{"formula": "NbI2Cl3", "sg": "Pmmn", "xc": "DFT-HSE06", "theoretical smallest valence-to-conduction band separation at the same k-point [eV]": 2.49}
{"formula": "MgB2O4", "sg": "I-4", "xc": "DFT-HSE06", "theoretical smallest valence-to-conduction band separation at the same k-point [eV]": 8.87}
{"formula": "RbMnIO6", "sg": "P312", "xc": "DFT-HSE06", "theoretical smallest valence-to-conduction band separation at the same k-point [eV]": 4.15}
{"formula": "Na2LiAlH6", "sg": "Fm-3m", "xc": "DFT-HSE06", "theoretical smallest valence-to-conduction band separation at the same k-point [eV]": 3.91}
{"formula": "Cs2AgRhCl6", "sg": "P-3m1", "xc": "DFT-HSE06", "theoretical smallest valence-to-conduction band separation at the same k-point [eV]": 2.84}
{"formula": "CoVO3(PO4)", "sg": "P21", "xc": "r2SCAN+U", "theoretical smallest valence-to-conduction band separation at the same k-point [eV]": 1.20}
{"formula": "TlInO2Cl2", "sg": "Pmm2", "xc": "DFT-HSE06", "theoretical smallest valence-to-conduction band separation at the same k-point [eV]": 2.97}
{"formula": "ferroelectric lithium metaniobate", "xc": "DFT-HSE06", "theoretical smallest valence-to-conduction band separation at the same k-point [eV]": 5.13, "observed": "smallest direct gap = 3.8 eV (single crystal, optical absorption)"}
{"formula": "NbS2F2", "sg": "P-1", "xc": "r2SCAN+D4", "theoretical smallest valence-to-conduction band separation at the same k-point [eV]": 1.88}
{"formula": "Nb2Ni3S8", "sg": "Pbam", "xc": "DFT-HSE06", "theoretical smallest valence-to-conduction band separation at the same k-point [eV]": 1.06}
{"formula": "Li4Be2P2S", "sg": "I4/mmm", "xc": "DFT-HSE06", "theoretical smallest valence-to-conduction band separation at the same k-point [eV]": 2.49}
{"formula": "KAgS", "sg": "Pnma", "xc": "HSEsol", "theoretical smallest valence-to-conduction band separation at the same k-point [eV]": 3.21, "theoretical density [g/cm^3]": 3.16, "decomposition energy (negative if stable) [meV atom⁻¹]": -24}
{"formula": "Ca6ZrO8", "sg": "Fm-3m", "xc": "DFT-HSE06", "theoretical smallest valence-to-conduction band separation at the same k-point [eV]": 5.76}
{"formula": "LiSrCa3C6N3", "sg": "R3m", "xc": "DFT-r2SCAN", "theoretical smallest valence-to-conduction band separation at the same k-point [eV]": 2.62}
{"formula": "RbKPdTe2", "sg": "Pmmn", "xc": "DFT-HSE06", "theoretical smallest valence-to-conduction band separation at the same k-point [eV]": 1.99}
{"formula": "TlNbOBr4", "sg": "P4", "xc": "DFT-HSE06", "theoretical smallest valence-to-conduction band separation at the same k-point [eV]": 2.52}
{"formula": "Ba2Mg(BO3)2", "sg": "R-3m", "xc": "DFT-HSE06", "theoretical smallest valence-to-conduction band separation at the same k-point [eV]": 6.55, "theoretical density [g/cm^3]": 5.03, "decomposition energy (negative if stable) [meV atom⁻¹]": -13}
{"formula": "Rb2Nb3Tc3Te6", "sg": "Pm", "xc": "DFT-HSE06", "theoretical smallest valence-to-conduction band separation at the same k-point [eV]": 0.87}
{"formula": "sodium hexachlorozirconate(IV) (Na2ZrCl6)", "sg": "P321", "xc": "DFT-HSE06", "theoretical smallest valence-to-conduction band separation at the same k-point [eV]": 4.97}
{"formula": "LuOF", "sg": "P4/nmm", "xc": "r2SCAN+D4", "theoretical smallest valence-to-conduction band separation at the same k-point [eV]": 5.24}
{"formula": "Na2BaUOS4", "sg": "Pm", "xc": "DFT-HSE06", "theoretical smallest valence-to-conduction band separation at the same k-point [eV]": 1.65}
{"formula": "Ba2Mg2GeN4", "sg": "Ibam", "xc": "DFT-HSE06", "theoretical smallest valence-to-conduction band separation at the same k-point [eV]": 2.90}
{"formula": "Li2CeF6", "sg": "P-31m", "xc": "DFT-HSE06", "theoretical smallest valence-to-conduction band separation at the same k-point [eV]": 5.13}
{"formula": "CdAlCl4", "sg": "P-1", "xc": "DFT-HSE06", "theoretical smallest valence-to-conduction band separation at the same k-point [eV]": 4.14}